Calculations on BeZnSi2As4 (P2221) with r²SCAN yield a magnetic moment per formula unit of 0.00 μB.
With r2SCAN+U, we obtain for RbCuPdF5 (Pnma) a magnetic moment per formula unit of 0.00 μB.
Calculations on HgAl2Te4 (Pc) with r2SCAN+rVV10 yield a magnetic moment of 0.00 μB/formula unit.
Calculations on Mn5Ga3Al2 (C2/m) with r²SCAN (remark: another spin order may be lower) yield a magnetic moment of 13.70 μB/formula unit.
With PBEsol, we obtain for Ti3ZrCrN5 (Cm) (remark: another spin order may be lower) a magnetic moment of 1.63 μB per formula unit.
Calculations on VCrNi10 (C2/m) with LDA+SOC (remark: another spin order may be lower) yield a total spin moment of 0.97 μB per formula unit.
Calculations on MgIr6Al5 (Immm) with r²SCAN yield a net moment of 0.00 μB/formula unit.
With PBEsol, we obtain for ε-Bi2O3 a magnetic moment per formula unit of 0.00 μB.
With r2SCAN+U, we obtain for Sr2LaCoO5 (P4/nmm) a magnetic moment per formula unit of 0.00 μB.
With r2SCANh, we obtain for orthorhombic PbZrO3 a total magnetic moment of 0.00 μB/formula unit.
With r²SCAN, we obtain for KLiTiSiO5 (P4/nmm) a total spin moment of 0.00 μB per formula unit.
With r²SCAN, we obtain for GdNi4Al (Cmmm) a magnetic moment per formula unit of 7.1 μB.